crystal & space group & case & method & result \\
\hline
BaPb₂Te₃ (barium lead telluride) & P3̄m1 & under biaxial strain of -1% in the (0001) plane & DFT-r2SCAN & photon energy at which the absorption coefficient reaches 10 μm⁻¹ 2.196 eV; optical reflectance for 589 nm light 43.36 %; n(589 nm) 4.843; k (589 nm) 0.240; n(193 nm) 1.129; k (193 nm) 1.147 \\
Sc₄ZrN₅ (scandium zirconium nitride) & Immm & - & DFT-r2SCAN & B_0 224 GPa \\